According to r2SCAN+U+rVV10, CsLiFe2Br8 in C2/m has an E(VB) − E(VB−1) in the spin channel of the valence-band maximum of 0.05 eV.